DFT results

Calculations on Ba3Zn10In (Immm) with r²SCAN yield an electric field gradient V_zz at In of -9.34 ×10²¹ V/m², an In-site field-gradient asymmetry parameter of 0.30, an abs(C_Q) for In of 174 MHz and a highest zero-field quadrupole resonance frequency of the In nuclei of 28.8 MHz.
Calculations on Y3Ni2PdIn3 (P-62m) with r²SCAN yield an electric field gradient V_zz at Pd of 4.15 ×10²¹ V/m², a Pd-site field-gradient asymmetry parameter of 0.00, an abs(C_Q) for Pd of 66.2 MHz, a highest zero-field quadrupole resonance frequency of the Pd nuclei of 19.9 MHz, an electric field gradient V_zz at In of -7.05 ×10²¹ V/m² and an In-site field-gradient asymmetry parameter of 0.35.
With r²SCAN+rVV10, we obtain for CsKGa2Br8 (R-3) an electric field gradient V_zz at Cs of -3.14 ×10²¹ V/m², a Cs-site field-gradient asymmetry parameter of 0.00, an abs(C_Q) for Cs of 0.260 MHz, a highest zero-field quadrupole resonance frequency of the Cs nuclei of 0.056 MHz, an electric field gradient V_zz at K of -0.104 ×10²¹ V/m² and a K-site field-gradient asymmetry parameter of 0.00.
Calculations on orthorhombic perovskite CuSeO3 with r²SCAN yield an electric field gradient V_zz at Cu of -11.8 ×10²¹ V/m², a Cu-site field-gradient asymmetry parameter of 0.05, an abs(C_Q) for Cu of 62.9 MHz, a highest zero-field quadrupole resonance frequency of the Cu nuclei of 31.5 MHz, an electric field gradient V_zz at Se of -36.5 ×10²¹ V/m² and a Se-site field-gradient asymmetry parameter of 0.02.
With r²SCAN, we obtain for Hf4IrBi2 (I4/mcm) an electric field gradient V_zz at Hf of 17.3 ×10²¹ V/m², an abs(C_Q) for Hf of 1410 MHz, a highest zero-field quadrupole resonance frequency of the Hf nuclei of 302 MHz and an electric field gradient V_zz at Bi of 19.4 ×10²¹ V/m².
With r²SCAN, we obtain for Tl3NbO4 (Imm2) an electric field gradient V_zz at Nb of 4.15 ×10²¹ V/m², a Nb-site field-gradient asymmetry parameter of 0.96, an abs(C_Q) for Nb of 32.1 MHz and a highest zero-field quadrupole resonance frequency of the Nb nuclei of 4.93 MHz.
Calculations on Eu5Re2O12 (C2/m) with r²SCAN yield an electric field gradient V_zz at Re of -30.4 ×10²¹ V/m², a Re-site field-gradient asymmetry parameter of 0.58, an abs(C_Q) for Re of 1424 MHz and a highest zero-field quadrupole resonance frequency of the Re nuclei of 403 MHz.
Calculations on Y2Pt3CuGe4 (P-4m2) with r²SCAN yield an electric field gradient V_zz at Y of 3.60 ×10²¹ V/m², an Y-site field-gradient asymmetry parameter of 0.23, an electric field gradient V_zz at Cu of 0.13 ×10²¹ V/m², a Cu-site field-gradient asymmetry parameter of 0.00, an abs(C_Q) for Cu of 0.676 MHz and a highest zero-field quadrupole resonance frequency of the Cu nuclei of 0.338 MHz.
Calculations on La6MgCo2 (C2/m) with r²SCAN yield an electric field gradient V_zz at Mg of -0.59 ×10²¹ V/m², a Mg-site field-gradient asymmetry parameter of 0.67, an abs(C_Q) for Mg of 2.85 MHz, a highest zero-field quadrupole resonance frequency of the Mg nuclei of 0.794 MHz, an electric field gradient V_zz at Co of 10.5 ×10²¹ V/m² and a Co-site field-gradient asymmetry parameter of 0.05.
Calculations on Ba2InF7 (P2_1/c) with r²SCAN yield an electric field gradient V_zz at In of -3.16 ×10²¹ V/m², an In-site field-gradient asymmetry parameter of 0.89, an abs(C_Q) for In of 59.1 MHz and a highest zero-field quadrupole resonance frequency of the In nuclei of 9.19 MHz.
With r²SCAN, we obtain for Mg4In2Sn3 (P-1) an electric field gradient V_zz at In of 6.58 ×10²¹ V/m², an In-site field-gradient asymmetry parameter of 0.87, an abs(C_Q) for In of 123 MHz and a highest zero-field quadrupole resonance frequency of the In nuclei of 19.2 MHz.
With r²SCAN+rVV10, we obtain for La3P2Te (Immm) an electric field gradient V_zz at P of 1.32 ×10²¹ V/m², a P-site field-gradient asymmetry parameter of 0.33, an electric field gradient V_zz at Te of -4.89 ×10²¹ V/m² and a Te-site field-gradient asymmetry parameter of 0.09.
Calculations on Rb2BiNpTe4 (P2/m) with r²SCAN+rVV10 yield an electric field gradient V_zz at Bi of 8.97 ×10²¹ V/m², a Bi-site field-gradient asymmetry parameter of 0.59, an abs(C_Q) for Bi of 91.5 MHz and a highest zero-field quadrupole resonance frequency of the Bi nuclei of 14.8 MHz.
Calculations on Ag3TiSe4 (P-43m) with r²SCAN+rVV10 yield an electric field gradient V_zz at Ag of -4.54 ×10²¹ V/m², an Ag-site field-gradient asymmetry parameter of 0.00, an electric field gradient V_zz at Ti of 0.00 ×10²¹ V/m², an electric field gradient V_zz at Se of -14.7 ×10²¹ V/m² and a Se-site field-gradient asymmetry parameter of 0.00.
Calculations on orthorhombic PbZrO3 with r²SCAN yield an electric field gradient V_zz at Zr of -2.87 ×10²¹ V/m², a Zr-site field-gradient asymmetry parameter of 0.62, an abs(C_Q) for Zr of 12.2 MHz and a highest zero-field quadrupole resonance frequency of the Zr nuclei of 3.44 MHz.
Calculations on NbSbO4 (Pnna) with r²SCAN yield an electric field gradient V_zz at Nb of 9.29 ×10²¹ V/m², a Nb-site field-gradient asymmetry parameter of 0.64, an abs(C_Q) for Nb of 71.9 MHz, a highest zero-field quadrupole resonance frequency of the Nb nuclei of 11.6 MHz, an electric field gradient V_zz at Sb of -33.8 ×10²¹ V/m² and a Sb-site field-gradient asymmetry parameter of 0.39.
Calculations on DyCrO4 (I4122) with r²SCAN+U yield an electric field gradient V_zz at Cr of 10.6 ×10²¹ V/m², a Cr-site field-gradient asymmetry parameter of 0.26, an abs(C_Q) for Cr of 38.3 MHz, a highest zero-field quadrupole resonance frequency of the Cr nuclei of 19.4 MHz, an electric field gradient V_zz at O of -4.26 ×10²¹ V/m² and an O-site field-gradient asymmetry parameter of 0.97.
With r²SCAN, we obtain for WRu5Si4 (P4/mmm) an electric field gradient V_zz at W of 10.1 ×10²¹ V/m² and a W-site field-gradient asymmetry parameter of 0.00.
With r²SCAN, we obtain for Y2Pd2Sn (Cmmm) an electric field gradient V_zz at Sn of 16.9 ×10²¹ V/m² and a Sn-site field-gradient asymmetry parameter of 0.25.
Calculations on Er2CdGe2 (P4/mbm) with r²SCAN yield an electric field gradient V_zz at Cd of -3.55 ×10²¹ V/m², a Cd-site field-gradient asymmetry parameter of 0.00, an electric field gradient V_zz at Ge of -11.4 ×10²¹ V/m², a Ge-site field-gradient asymmetry parameter of 0.41, an abs(C_Q) for Ge of 54.0 MHz and a highest zero-field quadrupole resonance frequency of the Ge nuclei of 8.87 MHz.
Calculations on Li2(NH3)8Te2 (P-1) with r²SCAN+rVV10 yield an electric field gradient V_zz at Li of -0.051 ×10²¹ V/m², a Li-site field-gradient asymmetry parameter of 0.21, an abs(C_Q) for Li of 0.049 MHz, a highest zero-field quadrupole resonance frequency of the Li nuclei of 0.025 MHz, an electric field gradient V_zz at Te of 85.4 ×10²¹ V/m² and a Te-site field-gradient asymmetry parameter of 0.04.
Calculations on La2IrPdGe4 (Amm2) with r²SCAN yield an electric field gradient V_zz at Pd of -3.22 ×10²¹ V/m², a Pd-site field-gradient asymmetry parameter of 0.60, an abs(C_Q) for Pd of 51.4 MHz and a highest zero-field quadrupole resonance frequency of the Pd nuclei of 14.5 MHz.
Calculations on K2SrTh2Mo6O24 (P-1) with r²SCAN yield an electric field gradient V_zz at Sr of 2.59 ×10²¹ V/m², a Sr-site field-gradient asymmetry parameter of 0.79, an abs(C_Q) for Sr of 19.1 MHz and a highest zero-field quadrupole resonance frequency of the Sr nuclei of 3.02 MHz.
Calculations on epsilon-Cu3Sn (Pmmn) with r²SCAN yield an electric field gradient V_zz at Sn of -1.64 ×10²¹ V/m² and a Sn-site field-gradient asymmetry parameter of 0.30.